* rhombohedral Y$_2$IrAlH$_{12}$ (#160), (11$\bar{2}$0) face: r2SCAN surface energy 0.51 J/m²